Formula	Space group	System	Method	Result
LaHfZrIr2	I-4m2	-	DFT (r2SCAN)	V/N 22.6 Å³/atom
Ce3AlVS7	P63	T/K = 300	DFT (r2SCAN)	third-order anharmonic force in classically sampled thermal configurations as a percent of the harmonic force 18; % of heat-carrying phonon scattering from 4ph processes 4; tunnelling contribution as a percentage of thermal conductivity 11
MgHf5Ir6	Immm	-	DFT (r2SCAN)	lightness in the CIE L*a*b* color space 74; redness (a*) 5; CIELAB b* 3; metric chroma C*ab 5
PdInIrO6	P-31c	-	DFT (r2SCAN)	net magnetization 0.00 μ_B/atom